DFT results

At the DFT-r2SCAN level, Na5GeP3 in P21/c shows a cell volume V of 770.8 Å³ and a number of formula units Z of 4.